Simulation summary

compound & symmetry & theory & remark & result \\
\hline
Ni3Zn & Pm-3m & r²SCAN & - & magnetic moment 1.47 μB/formula unit \\
VPd$_2$Au$_2$ & #139 & r²SCAN & - & net magnetic moment per f.u. 0.00 μ_B \\
BaY2Sc2Ru2Sn & Cmcm & r2SCAN+rVV10 & - & magnetic moment 0.00 μB per formula unit \\
FeMnCdPb & #99 & DFT-LDA & another spin order may be lower & total spin moment 5.79 μB per formula unit \\
Ba$_6$AsP$_2$ & #12 & r2SCAN+rVV10 & - & magnetic moment per formula unit 0.98 μB \\
Ti2W2C3 & Cmmm & GGA-PBEsol & - & magnetic moment 0.00 μB per formula unit \\
CaCoCu4O6 & Pmm2 & HSE & doubtful; another spin order may be lower & magnetic moment per formula unit 1.00 μB \\
La$_2$NiGa & #11 & revTPSS & - & net magnetic moment per f.u. 0.00 μ_B \\
perovskite lanthanum lutetium oxide & - & r²SCAN & - & net magnetic moment 0.00 μB/formula unit \\
CrVZrN$_3$ & #156 & GGA-PBEsol & another spin order may be lower & magnetic moment 2.26 μB per formula unit \\
gamma′-Fe$_3$NiN & - & BLYP & - & magnetic moment 7.78 μB/formula unit \\
MnSiB & #11 & r²SCAN & the magnetic order is undecided & net magnetic moment 0.00 μB/formula unit \\
Hf$_3$VC$_2$N$_2$ & #99 & GGA-PBEsol & - & magnetic moment 0.39 μB per formula unit \\
Mn$_3$IrN & #166 & r²SCAN & not the ground state & magnetic moment 10.19 μB per formula unit \\
MnPdCl$_6$ & #162 & r2SCAN+U+rVV10 & - & net magnetic moment 0.00 μB per formula unit \\
TiVPd & #129 & r²SCAN & - & total magnetic moment 0.00 μB per formula unit \\